Computed values

Task: estimate the r²SCAN result for Mg2IrSn [P63/mmc, hexagonal].
Answer: reflectance (450 nm) 40 %, reflectance (550 nm) 47 %, reflectance (633 nm) 52 % and reflectance (650 nm) 53 %

Q: What does r²SCAN give for Zr3PtS [Cmcm, orthorhombic]?
A: The reflectance (450 nm) is 48 %, the reflectance (550 nm) is 57 %, the reflectance (633 nm) is 58 % and the reflectance (650 nm) is 58 %.

Q: What does r²SCAN give for UTcNi2 [P4/mmm, tetragonal]?
A: The reflectance (450 nm) is 63 %, the reflectance (550 nm) is 56 %, the reflectance (633 nm) is 56 % and the reflectance (650 nm) is 57 %.

Q: What does r²SCAN give for NdNiSn [Pnma, orthorhombic]?
A: The reflectance (450 nm) is 44 %, the reflectance (550 nm) is 42 %, the reflectance (633 nm) is 46 % and the reflectance (650 nm) is 47 %.

Q: What does r2SCAN+rVV10 give for Ca2RhGa [R3m, rhombohedral]?
A: The reflectance (450 nm) is 55 %, the reflectance (550 nm) is 47 %, the reflectance (633 nm) is 51 % and the reflectance (650 nm) is 49 %.

Task: estimate the r²SCAN result for DyNiC2 [Amm2, orthorhombic].
Answer: reflectance (450 nm) 33 %, reflectance (550 nm) 39 %, reflectance (633 nm) 45 % and reflectance (650 nm) 45 %

Q: What does r²SCAN give for HfZnGe2 [P4/nmm, tetragonal]?
A: The reflectance (450 nm) is 51 %, the reflectance (550 nm) is 53 %, the reflectance (633 nm) is 57 % and the reflectance (650 nm) is 57 %.

Task: estimate the r²SCAN result for ScMg3Pd2 [Pmc21].
Answer: reflectance (450 nm) 59 %, reflectance (550 nm) 65 %, reflectance (633 nm) 69 % and reflectance (650 nm) 69 %

Task: estimate the r²SCAN result for ZrMoCr4 [F-43m, cubic].
Answer: reflectance (450 nm) 63 %, reflectance (550 nm) 64 %, reflectance (633 nm) 64 % and reflectance (650 nm) 64 %

Q: What does r²SCAN give for Ag5SF5 [C2/m, monoclinic]?
A: The reflectance (450 nm) is 11 %, the reflectance (550 nm) is 35 %, the reflectance (633 nm) is 34 % and the reflectance (650 nm) is 31 %.

Task: estimate the r²SCAN result for DyIrIn [P-62m, hexagonal].
Answer: reflectance (450 nm) 50 %, reflectance (550 nm) 45 %, reflectance (633 nm) 50 % and reflectance (650 nm) 53 %

Task: estimate the r²SCAN result for La2Ni3ZnAs4 [P-4m2].
Answer: reflectance (450 nm) 46 %, reflectance (550 nm) 49 %, reflectance (633 nm) 48 % and reflectance (650 nm) 48 %

Task: estimate the r²SCAN result for Pd8In2Te [P4/mmm, tetragonal].
Answer: reflectance (450 nm) 60 %, reflectance (550 nm) 66 %, reflectance (633 nm) 70 % and reflectance (650 nm) 70 %

Q: What does r²SCAN give for Sc2Ni2Sn [Immm, orthorhombic]?
A: The reflectance (450 nm) is 50 %, the reflectance (550 nm) is 52 %, the reflectance (633 nm) is 52 % and the reflectance (650 nm) is 52 %.

Q: What does r²SCAN give for FePd4Cu [Cmmm, orthorhombic]?
A: The reflectance (450 nm) is 65 %, the reflectance (550 nm) is 66 %, the reflectance (633 nm) is 69 % and the reflectance (650 nm) is 69 %.

Task: estimate the r²SCAN result for Ca4Ag3Sn [R-3m, rhombohedral].
Answer: reflectance (450 nm) 37 %, reflectance (550 nm) 55 %, reflectance (633 nm) 66 % and reflectance (650 nm) 69 %

Task: estimate the r²SCAN result for Ca4As2N [I4/mmm].
Answer: reflectance (450 nm) 21 %, reflectance (550 nm) 13 %, reflectance (633 nm) 7 % and reflectance (650 nm) 6 %

Task: estimate the r²SCAN result for TmPdSn [P-62m, hexagonal].
Answer: reflectance (450 nm) 42 %, reflectance (550 nm) 47 %, reflectance (633 nm) 58 % and reflectance (650 nm) 60 %

Task: estimate the r²SCAN result for Sr2Pd2In3 [C2/m, monoclinic].
Answer: reflectance (450 nm) 48 %, reflectance (550 nm) 55 %, reflectance (633 nm) 58 % and reflectance (650 nm) 59 %

Task: estimate the r²SCAN result for HfZr4Cu [P4/mmm].
Answer: reflectance (450 nm) 54 %, reflectance (550 nm) 55 %, reflectance (633 nm) 61 % and reflectance (650 nm) 62 %

Task: estimate the r²SCAN result for Sr2CaAu6 [P6/mmm, hexagonal].
Answer: reflectance (450 nm) 37 %, reflectance (550 nm) 49 %, reflectance (633 nm) 44 % and reflectance (650 nm) 44 %

Task: estimate the r²SCAN result for LaPdPtSb2 [P4/nmm, tetragonal].
Answer: reflectance (450 nm) 46 %, reflectance (550 nm) 52 %, reflectance (633 nm) 48 % and reflectance (650 nm) 47 %

Task: estimate the r²SCAN result for RhAuAl2 [Amm2].
Answer: reflectance (450 nm) 50 %, reflectance (550 nm) 55 %, reflectance (633 nm) 56 % and reflectance (650 nm) 57 %

Q: What does r²SCAN give for MgNbZn6 [P4/mmm, tetragonal]?
A: The reflectance (450 nm) is 56 %, the reflectance (550 nm) is 56 %, the reflectance (633 nm) is 58 % and the reflectance (650 nm) is 57 %.

Q: What does r²SCAN give for La6Ir2Pt [P-31m, trigonal]?
A: The reflectance (450 nm) is 33 %, the reflectance (550 nm) is 48 %, the reflectance (633 nm) is 57 % and the reflectance (650 nm) is 58 %.

Task: estimate the r²SCAN result for La2IrCuGe4 [Amm2, orthorhombic].
Answer: reflectance (450 nm) 44 %, reflectance (550 nm) 48 %, reflectance (633 nm) 51 % and reflectance (650 nm) 52 %

Q: What does r²SCAN give for YNiZn4 [P-6m2, hexagonal]?
A: The reflectance (450 nm) is 45 %, the reflectance (550 nm) is 49 %, the reflectance (633 nm) is 52 % and the reflectance (650 nm) is 54 %.

Task: estimate the r²SCAN result for Mg17Ga12 [I-43m, cubic].
Answer: reflectance (450 nm) 83 %, reflectance (550 nm) 83 %, reflectance (633 nm) 82 % and reflectance (650 nm) 82 %

Q: What does r2SCAN+rVV10 give for BaLa2CuS4 [Cmcm]?
A: The reflectance (450 nm) is 24 %, the reflectance (550 nm) is 19 %, the reflectance (633 nm) is 16 % and the reflectance (650 nm) is 16 %.

Task: estimate the r²SCAN result for Sc2Cu6Al [P-3m1].
Answer: reflectance (450 nm) 45 %, reflectance (550 nm) 61 %, reflectance (633 nm) 72 % and reflectance (650 nm) 73 %

Q: What does r²SCAN give for TaNb5Ru6 [Immm, orthorhombic]?
A: The reflectance (450 nm) is 60 %, the reflectance (550 nm) is 59 %, the reflectance (633 nm) is 59 % and the reflectance (650 nm) is 59 %.

Q: What does r2SCAN+rVV10 give for SrPtSb2 [P21/m, monoclinic]?
A: The reflectance (450 nm) is 44 %, the reflectance (550 nm) is 45 %, the reflectance (633 nm) is 48 % and the reflectance (650 nm) is 49 %.